DFT results

At the DFT (r2SCAN) level, Mn$_{5}$FeCo$_{4}$ (space group P4/mmm) (remark: doubtful) shows a lowest zone-center optical phonon frequency (negative if imaginary) of 91.71 cm-1.
According to PET-OMAD-S (machine-learned potential), MoZr$_{5}$N$_{5}$ (space group C2/m) has a lowest zone-center optical phonon frequency (negative if imaginary) of -86.48 cm-1.
According to PET-MAD-S 1.6 (machine-learned potential), YNiIn (space group P$\bar{6}$2m) has a lowest zone-center optical phonon frequency (negative if imaginary) of 89.37 cm-1.
According to DFT (r2SCAN), ordered NaIn$_{0.5}$Ga$_{0.5}$H$_{2}$ (space group Amm2) (+1.6% uniaxial strain along [001]) has a lowest zone-center optical phonon frequency (negative if imaginary) of -44.92 cm-1.
At the AM05 level, greenockite (CdS) (+2% uniaxial strain along [0001]) shows a lowest zone-center optical phonon frequency (negative if imaginary) of 47.14 cm-1.
At the PET-MAD-S 1.6 (machine-learned potential) level, Hg2Zn4TeSSe4 (space group C2, #5) (applied [100]–[010] shear of +1.2%) shows a lowest zone-center optical phonon frequency (negative if imaginary) of 27.91 cm-1.
At the rVV10 level, C$_{5}$H$_{4}$N$_{2}$O$_{2}$ (space group P2$_{1}$/m) shows a lowest zone-center optical phonon frequency (negative if imaginary) of 41.98 cm-1.
According to MACE-MPA-0 (machine-learned potential), TiNbVW (space group F$\bar{4}$3m) (at 4.5 GPa) has a lowest zone-center optical phonon frequency (negative if imaginary) of 163.7 cm-1.
At the SevenNet-0 (machine-learned potential) level, TiNbMo$_{4}$ (space group F$\bar{4}$3m) shows a lowest zone-center optical phonon frequency (negative if imaginary) of 44.77 cm-1.
According to PET-OMAD-S (machine-learned potential), ZnGa$_{2}$SiAs$_{4}$ (space group I$\bar{4}$2m) (+2% biaxial strain in the (100) plane, other dimensions held) has a lowest zone-center optical phonon frequency (negative if imaginary) of 77.29 cm-1.
According to PET-OMat-S (machine-learned potential), CsAcSeTe (space group R3m) has a lowest zone-center optical phonon frequency (negative if imaginary) of 43.94 cm-1.
At the DFT-PBEsol level, Ti$_{6}$WO$_{12}$ (space group R$\bar{3}$) shows a lowest zone-center optical phonon frequency (negative if imaginary) of 107.0 cm-1.
According to PET-OMat-S (machine-learned potential), Li3Ga (space group Fm-3m) (-1.2% biaxial strain in the (110) plane) has a lowest zone-center optical phonon frequency (negative if imaginary) of 201.0 cm-1.
According to DFT-PBEsol, LiTlGeF$_{6}$ (space group P312) has a lowest zone-center optical phonon frequency (negative if imaginary) of 49.64 cm-1.
According to r2SCAN+D3(BJ), chalcopyrite CuAlS$_{2}$ (+3% uniaxial strain along [001]) has a lowest zone-center optical phonon frequency (negative if imaginary) of 84.03 cm-1, a mean high-frequency relative permittivity of 6.037, a polarization-averaged long-wavelength refractive index of 2.457 and an optical birefringence (extraordinary minus ordinary) of 0.019. As measured, unstrained CuAlS2 (chalcopyrite, I-42d) has a refractive index of 2.4.
According to DFT (LDA), LiIBr2 (space group R-3m) has a lowest zone-center optical phonon frequency (negative if imaginary) of 54.62 cm-1.
At the r2SCAN+rVV10 level, Hf3S2Se3Te (space group P3m1) shows a lowest zone-center optical phonon frequency (negative if imaginary) of 17.55 cm-1.
According to DFT (r2SCAN), Cd$_{3}$Zn$_{3}$S$_{4}$Se$_{2}$ (space group P3m1) has a lowest zone-center optical phonon frequency (negative if imaginary) of 27.33 cm-1, a direction-averaged lattice contribution to the thermal conductivity at room temperature of 7.741 W/(m K), a κ$_{L}$ perpendicular to c at room temperature of 8.697 W/(m K) and an average lattice thermal conductivity of the isotopically pure crystal at room temperature of 8.027 W/(m K).
At the DFT (r2SCAN) level, RbCdP (space group P63/mmc) (on the lattice of KCdP) shows a lowest zone-center optical phonon frequency (negative if imaginary) of 58.64 cm-1.
According to DFT-PBEsol, ordered NaInSi$_{0.5}$Ge$_{1.5}$O$_{6}$ (space group P1) has a lowest zone-center optical phonon frequency (negative if imaginary) of 82.74 cm-1, a mean high-frequency relative permittivity of 3.463 and a polarization-averaged long-wavelength refractive index of 1.861.
At the PET-OMAD-S (machine-learned potential) level, ordered Mg$_{0.5}$Zn$_{0.5}$In$_{2}$O$_{4}$ (space group F$\bar{4}$3m) shows a lowest zone-center optical phonon frequency (negative if imaginary) of 76.18 cm-1, a direction-averaged lattice contribution to the thermal conductivity at room temperature of 15.90 W/(m K) and an average lattice thermal conductivity of the isotopically pure crystal at room temperature of 16.04 W/(m K).
At the DFT (r2SCAN) level, Zr2WIn (space group P4/mmm) shows a lowest zone-center optical phonon frequency (negative if imaginary) of 117.5 cm-1.
According to MEAM (force field), MoPt$_{4}$ (space group I4/m) (-0.5% biaxial strain in the (001) plane) has a lowest zone-center optical phonon frequency (negative if imaginary) of 109.0 cm-1.
At the MACE-MPA-0 (machine-learned potential) level, ordered GaP$_{0.4}$As$_{0.6}$ (space group I$\bar{4}$m2) shows a lowest zone-center optical phonon frequency (negative if imaginary) of 62.42 cm-1.